First-principles data

r2SCAN+rVV10 with HSE06 band edges gives the ZnSnAs2 (110)/GaSb (110) heterojunction (remark: not checked against measurements) a valence band discontinuity ΔEv (positive if higher in ZnSnAs2) of -0.47 eV and a conduction band discontinuity ΔEc (positive if higher in ZnSnAs2) of -0.44 eV. r2SCAN+rVV10 with HSE06 band edges predicts that R-3c Ga2O3(0001) on R-3m RbNdSe2(0001) (remark: 4f levels left out) has a valence band discontinuity ΔEv (positive if higher in Ga2O3) of -4.39 eV and a conduction band discontinuity ΔEc (positive if higher in Ga2O3) of -2.27 eV. r2SCAN+rVV10 with HSE06 band edges gives the hexagonal BN (0001)/RbLuO2 (0001) heterojunction a valence band discontinuity ΔEv (positive if higher in BN) of -4.51 eV and a conduction band discontinuity ΔEc (positive if higher in BN) of -4.17 eV. r2SCAN+rVV10 with HSE06 band edges predicts that P63/m Si3N4(10-10) on R-3m GeSb2Te4(0001) has a valence band discontinuity ΔEv (positive if higher in Si3N4) of -1.86 eV and a conduction band discontinuity ΔEc (positive if higher in Si3N4) of 3.71 eV.